Simulation summary

Calculations on Al7Mn5Sc [Imm2, No. 44] with r²SCAN yield a cell volume (Z = 2) of 392.9 Å³. With r²SCAN, we obtain for Zn3SeTe2 [C222, No. 21] a cell volume of 289.5 Å³, a number of formula units Z of 2 and a volume per atom of 24.12 Å³. With DFT-LDA, we obtain for CaHgBr2 [R-3m] a cell volume (hexagonal axes, Z = 3) of 379.3 Å³ and a volume per atom of 31.61 Å³. With PET-OMat-S (machine-learned potential), we obtain for GaMnMoC [P-3m1, No. 164] a cell volume of 98.41 Å³ and a number of formula units Z of 2. With r2SCAN+rVV10, we obtain for HgCuPS4 [Pna21, No. 33] a cell volume (Z = 4) of 568.1 Å³. Calculations on Y2Ca2CP2 [P-6m2, No. 187] with GGA-PBEsol yield a cell volume of 168.2 Å³, a number of formula units Z of 1 and a volume per atom of 24.03 Å³. Calculations on olivine lithium cobalt(II) phosphate with PBE+U yield a cell volume of 284.5 Å³, a number of atoms in the cell of 28 and a volume per atom of 10.16 Å³. With GGA-PBEsol, we obtain for CuAg8 [P-3m1, No. 164] a cell volume (9 atoms) of 145.2 Å³ and a volume per atom of 16.14 Å³. With GGA-PBEsol, we obtain for AlLaCl6 [Fm-3m, No. 225] a cell volume of 1036 Å³ and a number of formula units Z of 4. Calculations on aluminium trifluoride [Im-3, No. 204] with r²SCAN yield a cell volume of 352.6 Å³, a number of atoms in the cell of 32 and a volume per atom of 11.02 Å³. Calculations on PbCaTeO6 [P312, No. 149] with r2SCAN+rVV10 yield a cell volume of 124.5 Å³ and a number of formula units Z of 1. Calculations on Zn2RuY3 [P4/mmm, No. 123] with HSE yield a cell volume of 131.6 Å³ and a number of atoms in the cell of 6. Calculations on Nb6SnBaRb6O21 [R3, No. 146] with GGA-PBEsol yield a cell volume (hexagonal axes) of 1403 Å³, a number of formula units Z of 3 and a volume per atom of 13.36 Å³. With HSE, we obtain for TiHf5S6 [P-62m, No. 189] a cell volume of 199.9 Å³, a number of atoms in the cell of 12 and a volume per atom of 16.66 Å³. With GGA-PBEsol, we obtain for MgAl2Se4 [Fd-3m] a cell volume (Z = 8) of 1236 Å³. Calculations on Ga2BP2Sb [P3m1, No. 156] with PET-OMAD-S (machine-learned potential) yield a cell volume (6 atoms) of 115.4 Å³. Calculations on TiSc2O5 [C2/c, No. 15] with r²SCAN yield a cell volume (32 atoms) of 366.4 Å³ and a volume per atom of 11.45 Å³. With r²SCAN, we obtain for Ba2TlSbO6 [Fm-3m, No. 225] a cell volume of 596.8 Å³, a number of formula units Z of 4 and a volume per atom of 14.92 Å³. Calculations on TiBaSb2 [Cmcm, No. 63] with PET-OMAD-S (machine-learned potential) yield a cell volume of 479.1 Å³ and a number of atoms in the cell of 16. With PET-OMat-S (machine-learned potential), we obtain for RhV4Nb [F-43m, No. 216] a cell volume (24 atoms) of 346.3 Å³. Calculations on Zn7In16VO32 [P-43m] with r2SCANh yield a cell volume of 709.5 Å³, a number of formula units Z of 1 and a volume per atom of 12.67 Å³. Calculations on Rh4Ge3Bi [R3, No. 146] with r2SCAN+rVV10 yield a cell volume (hexagonal axes, 24 atoms) of 386.9 Å³. Calculations on AgAlO2 [Pna21] with r²SCAN yield a cell volume (Z = 4) of 203.7 Å³. With r2SCAN+rVV10, we obtain for RbPtGe2Sb [I4mm] a cell volume (10 atoms) of 233.0 Å³.